Simulation summary

Calculations on HgI4 (space group P-4m2) with r2SCAN+rVV10, for the best-conducting or the mean polarisation yield an energy of the lowest plasmon for the best-conducting or the mean polarisation of 2.31 eV. Calculations on Bi<sub>4</sub>Sr<sub>3</sub>I<sub>2</sub> (space group I4/mmm) with r2SCAN, for the best-conducting or the mean polarisation yield an energy of the lowest plasmon for the best-conducting or the mean polarisation of 13.40 eV. Calculations on TlKGe (space group P4<sub>2</sub>/mmc) with r2SCAN+rVV10, for the best-conducting or the mean polarisation yield an energy of the lowest plasmon for the best-conducting or the mean polarisation of 9.62 eV. With r2SCAN, for the best-conducting or the mean polarisation, we obtain for PtMg<sub>2</sub>Si (space group P6<sub>3</sub>/mmc) (remark: above a zero of ε1 at 1.28 eV that is too damped to count) an energy of the lowest plasmon for the best-conducting or the mean polarisation of 16.41 eV. Calculations on SbTe<sub>2</sub> (space group P-3m1) (wavelength: 250, thickness: 10) with PBEsol, for the best-conducting or the mean polarisation yield an energy of the lowest plasmon for the best-conducting or the mean polarisation of 5.23 eV. With r2SCAN, for the best-conducting or the mean polarisation, we obtain for In<sub>5</sub>CdPt<sub>3</sub> (space group P3m1) (remark: above a zero of ε1 at 2.78 eV that is too damped to count) an energy of the lowest plasmon for the best-conducting or the mean polarisation of 12.49 eV. With r2SCAN, for the best-conducting or the mean polarisation, we obtain for Ru<sub>6</sub>Sc<sub>2</sub>C (space group Fm-3m) (wavelength: 633, thickness: 10) an energy of the lowest plasmon for the best-conducting or the mean polarisation of 11.08 eV. With r2SCAN, for the best-conducting or the mean polarisation, we obtain for Pd<sub>2</sub>B (space group P-3m1) an energy of the lowest plasmon for the best-conducting or the mean polarisation of 10.49 eV. With PBEsol, for the best-conducting or the mean polarisation, we obtain for half-Heusler MgPtSb (space group F-43m) (wavelength: 633, thickness: 10) (remark: above a zero of ε1 at 2.00 eV that is too damped to count) an energy of the lowest plasmon for the best-conducting or the mean polarisation of 14.88 eV. With r2SCAN, for the best-conducting or the mean polarisation, we obtain for MoW<sub>4</sub> (space group I4/m) (wavelength: 633, thickness: 10) an energy of the lowest plasmon for the best-conducting or the mean polarisation of 10.48 eV. With r2SCAN, for the best-conducting or the mean polarisation, we obtain for Ni<sub>2</sub>BaSi<sub>2</sub> (space group Cmcm) an energy of the lowest plasmon for the best-conducting or the mean polarisation of 11.52 eV. With PBEsol, for the best-conducting or the mean polarisation, we obtain for fluorite-type Ga<sub>2</sub>Pt (wavelength: 633, thickness: 10) (remark: above a zero of ε1 at 2.69 eV that is too damped to count) an energy of the lowest plasmon for the best-conducting or the mean polarisation of 14.48 eV. Calculations on NaNiAs (space group P4/nmm) (wavelength: 633, thickness: 10) with PBEsol, for the best-conducting or the mean polarisation yield an energy of the lowest plasmon for the best-conducting or the mean polarisation of 16.05 eV. With r2SCAN+rVV10, for the best-conducting or the mean polarisation, we obtain for Mo<sub>3</sub>CsS<sub>3</sub> (space group P6<sub>3</sub>/m) (wavelength: 633, thickness: 10) an energy of the lowest plasmon for the best-conducting or the mean polarisation of 0.84 eV and a photon energy at which transitions between bands give an ε2 of 1 for the best-conducting or the mean polarisation of 2.10 eV. With r2SCAN, for the best-conducting or the mean polarisation, we obtain for Nb2AlB3 (space group P6/mmm) (wavelength: 633, thickness: 10) an energy of the lowest plasmon for the best-conducting or the mean polarisation of 22.33 eV. With r2SCAN, for the best-conducting or the mean polarisation, we obtain for CuZnAl (space group P-3m1) an energy of the lowest plasmon for the best-conducting or the mean polarisation of 15.44 eV. Calculations on RuZrSi (space group P-62m) (wavelength: 633, thickness: 10) with r2SCAN, for the best-conducting or the mean polarisation (remark: above a zero of ε1 at 1.47 eV that is too damped to count) yield an energy of the lowest plasmon for the best-conducting or the mean polarisation of 20.11 eV. With PBEsol, for the best-conducting or the mean polarisation, we obtain for Ag<sub>3</sub>Mg<sub>14</sub>Ca<sub>2</sub> (space group R-3m) (wavelength: 350, thickness: 10) an energy of the lowest plasmon for the best-conducting or the mean polarisation of 10.01 eV. With r2SCAN, for the best-conducting or the mean polarisation, we obtain for AgCsCl<sub>3</sub> (space group I4/mmm) an energy of the lowest plasmon for the best-conducting or the mean polarisation of 2.18 eV. With r2SCAN, for the best-conducting or the mean polarisation, we obtain for Bi<sub>2</sub>Sr<sub>2</sub>ICl (space group P4/nmm) an energy of the lowest plasmon for the best-conducting or the mean polarisation of 2.76 eV. Calculations on GaMo<sub>8</sub>Hf (space group R-3m) (wavelength: 633, thickness: 10) with r2SCAN, for the best-conducting or the mean polarisation yield an energy of the lowest plasmon for the best-conducting or the mean polarisation of 23.87 eV. With r2SCAN, for the best-conducting or the mean polarisation, we obtain for Li2PtSi (space group P63/mmc) an energy of the lowest plasmon for the best-conducting or the mean polarisation of 8.92 eV. With r2SCAN, for the best-conducting or the mean polarisation, we obtain for Mo<sub>3</sub>SiP<sub>2</sub> (space group P-6m2) (wavelength: 633, thickness: 10) an energy of the lowest plasmon for the best-conducting or the mean polarisation of 22.23 eV. Calculations on PtCdSn (space group Pnma) with r2SCAN, for the best-conducting or the mean polarisation yield an energy of the lowest plasmon for the best-conducting or the mean polarisation of 12.71 eV.